{"formula": "amorphous Si75Al25 oxynitride with 20% N", "xc": "r2SCAN+rVV10", "remark": "a learned potential made the glass", "Cahill-Watson-Pohl minimum thermal conductivity at T = 300 K [W/m·K]": 1.2, "high-temperature limit of the Cahill-Pohl minimum thermal conductivity [W/m·K]": 1.5, "longitudinal sound velocity v_l [km/s]": 6.84, "S-wave velocity [km/s]": 4.02}
{"formula": "amorphous 68.2HfO2-17.6Ta2O5-14.1SiO2 (mol%)", "xc": "r2SCAN+rVV10", "remark": "a learned potential made the glass", "Cahill-Watson-Pohl minimum thermal conductivity at T = 300 K [W/m·K]": 0.84, "high-temperature limit of the Cahill-Pohl minimum thermal conductivity [W/m·K]": 0.92, "longitudinal sound velocity v_l [km/s]": 4.35, "S-wave velocity [km/s]": 2.40}
{"formula": "amorphous 77.3SnO2-22.7In2O3 (mol%)", "xc": "r2SCAN+rVV10", "remark": "a learned potential made the glass", "Cahill-Watson-Pohl minimum thermal conductivity at T = 300 K [W/m·K]": 0.95, "high-temperature limit of the Cahill-Pohl minimum thermal conductivity [W/m·K]": 1.1, "longitudinal sound velocity v_l [km/s]": 5.18, "S-wave velocity [km/s]": 2.66}
{"formula": "amorphous Si69Y31 oxynitride with 20% N", "xc": "r2SCAN+rVV10", "remark": "a learned potential made the glass", "Cahill-Watson-Pohl minimum thermal conductivity at T = 300 K [W/m·K]": 1.1, "high-temperature limit of the Cahill-Pohl minimum thermal conductivity [W/m·K]": 1.4, "longitudinal sound velocity v_l [km/s]": 6.38, "S-wave velocity [km/s]": 3.53}
{"formula": "a-Sb40Se34Te26", "xc": "r2SCAN+rVV10", "remark": "a learned potential made the glass; its conductivities tend to be high", "Cahill-Watson-Pohl minimum thermal conductivity at T = 300 K [W/m·K]": 0.24, "high-temperature limit of the Cahill-Pohl minimum thermal conductivity [W/m·K]": 0.24, "longitudinal sound velocity v_l [km/s]": 2.19, "S-wave velocity [km/s]": 1.15}
{"formula": "a-Sb21S61Te18", "xc": "r2SCAN+rVV10", "remark": "a learned potential made the glass; its conductivities tend to be high", "Cahill-Watson-Pohl minimum thermal conductivity at T = 300 K [W/m·K]": 0.30, "high-temperature limit of the Cahill-Pohl minimum thermal conductivity [W/m·K]": 0.30, "longitudinal sound velocity v_l [km/s]": 2.46, "S-wave velocity [km/s]": 1.32}
{"formula": "amorphous 70HfO2-30BaO (mol%)", "xc": "r2SCAN+rVV10", "remark": "a learned potential made the glass", "Cahill-Watson-Pohl minimum thermal conductivity at T = 300 K [W/m·K]": 0.70, "high-temperature limit of the Cahill-Pohl minimum thermal conductivity [W/m·K]": 0.75, "longitudinal sound velocity v_l [km/s]": 4.08, "S-wave velocity [km/s]": 2.10}
{"formula": "amorphous Si65Zn35 oxide", "xc": "r2SCAN+rVV10", "remark": "a learned potential made the glass", "Cahill-Watson-Pohl minimum thermal conductivity at T = 300 K [W/m·K]": 0.93, "high-temperature limit of the Cahill-Pohl minimum thermal conductivity [W/m·K]": 1.0, "longitudinal sound velocity v_l [km/s]": 4.95, "S-wave velocity [km/s]": 2.92}
{"formula": "a-As29Sb20Te51", "xc": "r2SCAN+rVV10", "remark": "a learned potential made the glass; its conductivities tend to be high", "Cahill-Watson-Pohl minimum thermal conductivity at T = 300 K [W/m·K]": 0.25, "high-temperature limit of the Cahill-Pohl minimum thermal conductivity [W/m·K]": 0.25, "longitudinal sound velocity v_l [km/s]": 2.26, "S-wave velocity [km/s]": 1.20}
{"formula": "amorphous Hf79Ti12Zr9 oxide", "xc": "r2SCAN+rVV10", "remark": "a learned potential made the glass", "Cahill-Watson-Pohl minimum thermal conductivity at T = 300 K [W/m·K]": 0.96, "high-temperature limit of the Cahill-Pohl minimum thermal conductivity [W/m·K]": 1.1, "longitudinal sound velocity v_l [km/s]": 4.96, "S-wave velocity [km/s]": 2.59}
{"formula": "amorphous Si64Al25P11 oxide", "xc": "r2SCAN+rVV10", "remark": "a learned potential made the glass", "Cahill-Watson-Pohl minimum thermal conductivity at T = 300 K [W/m·K]": 1.1, "high-temperature limit of the Cahill-Pohl minimum thermal conductivity [W/m·K]": 1.2, "longitudinal sound velocity v_l [km/s]": 6.03, "S-wave velocity [km/s]": 3.52}
{"formula": "amorphous Ge12Sn11Te39Se38", "xc": "r2SCAN+rVV10", "remark": "a learned potential made the glass; its conductivities tend to be high", "Cahill-Watson-Pohl minimum thermal conductivity at T = 300 K [W/m·K]": 0.25, "high-temperature limit of the Cahill-Pohl minimum thermal conductivity [W/m·K]": 0.25, "longitudinal sound velocity v_l [km/s]": 2.24, "S-wave velocity [km/s]": 1.19}
{"formula": "amorphous 88.9HfO2-11.1La2O3 (mol%)", "xc": "r2SCAN+rVV10", "remark": "a learned potential made the glass", "Cahill-Watson-Pohl minimum thermal conductivity at T = 300 K [W/m·K]": 0.87, "high-temperature limit of the Cahill-Pohl minimum thermal conductivity [W/m·K]": 0.96, "longitudinal sound velocity v_l [km/s]": 4.78, "S-wave velocity [km/s]": 2.43}
{"formula": "a-La0.54Hf0.46O0.995N0.49", "xc": "r2SCAN+rVV10", "remark": "a learned potential made the glass", "Cahill-Watson-Pohl minimum thermal conductivity at T = 300 K [W/m·K]": 0.72, "high-temperature limit of the Cahill-Pohl minimum thermal conductivity [W/m·K]": 0.77, "longitudinal sound velocity v_l [km/s]": 4.35, "S-wave velocity [km/s]": 2.22}
{"formula": "amorphous Al50Y50 oxide", "xc": "r2SCAN+rVV10", "remark": "a learned potential made the glass", "Cahill-Watson-Pohl minimum thermal conductivity at T = 300 K [W/m·K]": 1.1, "high-temperature limit of the Cahill-Pohl minimum thermal conductivity [W/m·K]": 1.3, "longitudinal sound velocity v_l [km/s]": 6.15, "S-wave velocity [km/s]": 3.27}
{"formula": "amorphous 86.9Ta2O5-13.1TiO2 (mol%)", "xc": "r2SCAN+rVV10", "remark": "a learned potential made the glass", "Cahill-Watson-Pohl minimum thermal conductivity at T = 300 K [W/m·K]": 0.75, "high-temperature limit of the Cahill-Pohl minimum thermal conductivity [W/m·K]": 0.80, "longitudinal sound velocity v_l [km/s]": 3.92, "S-wave velocity [km/s]": 2.21}